ZnV2O6(001) [C2/m]/Ca3SiO(100) [Pnma] interface, fit 2
functional: r²SCAN+rVV10
W_sep: 1.66 J m-2
minimum distance across the interface d_min: 2.22 angstrom

CoGa3(100) [P4_2/mnm]/Fe(100) [Im-3m] interface
functional: r²SCAN+rVV10
W_sep: 3.79 J m-2
minimum distance across the interface d_min: 2.43 angstrom

Ta3N5(001) [Cmcm]/ZnF2(100) [P4_2/mnm] interface
functional: r²SCAN+rVV10
W_sep: 0.85 J m-2
minimum distance across the interface d_min: 1.90 angstrom
interface dipole: -0.66 eV

Pmmn Cu3Sn(001) on Pm-3m BaZrO3(100)
functional: r²SCAN+rVV10
remark: this method failed a lab check: work of separation
W_sep: 1.00 J m-2

Im-3m Mo(100) on P63mc GaN(10-10)
functional: r²SCAN+rVV10
remark: this method failed a lab check: work of separation
W_sep: 2.98 J m-2

HfO2(001) [P4_2/nmc]/CaS(100) [Fm-3m] interface
functional: r²SCAN+rVV10
W_sep: 0.575 J m-2
minimum distance across the interface d_min: 2.52 angstrom
interface dipole: 0.597 eV

SrBi2O4(100) [C2/m]/Si2CN4(100) [Aea2] interface
functional: r²SCAN+rVV10
W_sep: 0.89 J m-2
minimum distance across the interface d_min: 1.65 angstrom
interface dipole: -2.52 eV

P41212 MgAs4(100) on P63mc ZnO(10-10)
functional: r²SCAN+rVV10
W_sep: 0.998 J m-2
minimum distance across the interface d_min: 1.91 angstrom
interface dipole: 0.0208 eV

Mg(0001)/YF3(001) interface
functional: r²SCAN+rVV10
remark: this method failed a lab check: a work of adhesion's change between two substrates
W_sep: 0.60 J m-2
work of adhesion (capped at twice the metal surface energy): 0.60 J m-2
contact angle: 95 °

Rh(001)/YF3(010) interface
functional: r²SCAN+rVV10
remark: this method failed a lab check: a work of adhesion's change between two substrates
W_sep: 0.57 J m-2
work of adhesion (capped at twice the metal surface energy): 0.57 J m-2
contact angle: 145 °

TaS2(0001) [P6_3/mmc]/RuO2(101) [P4_2/mnm] interface
functional: r²SCAN+rVV10
W_sep: 0.423 J m-2
minimum distance across the interface d_min: 2.63 angstrom
work function of TaS2 minus that of RuO2: 0.787 eV

R32 Ni3Se2(10-11) on F-43m VFeSb(110)
functional: r²SCAN+rVV10
remark: this method failed a lab check: work of separation
W_sep: 1.79 J m-2

Fm-3m SrF2(111) on P4/ncc Sr3SiO5(101)
functional: r²SCAN+rVV10
W_sep: 1.01 J m-2
minimum distance across the interface d_min: 2.27 angstrom
interface dipole: -0.98 eV

Cd(0001)/GaN(11−20) interface
functional: r²SCAN+rVV10
remark: this method failed its lab check
W_sep: 1.11 J m-2
contact angle: 0 °

Zr3O(10-11) [R-3c]/Ni3Sn4(100) [C2/m] interface
functional: r²SCAN+rVV10
W_sep: 3.48 J m-2
minimum distance across the interface d_min: 2.10 angstrom
work function of Zr3O minus that of Ni3Sn4: -1.21 eV

Zr3GeO8(001) [I-42m]/SrZn2P2(0001) [P-3m1] interface
functional: r²SCAN+rVV10
W_sep: 0.48 J m-2
minimum distance across the interface d_min: 2.24 angstrom
interface dipole: -0.59 eV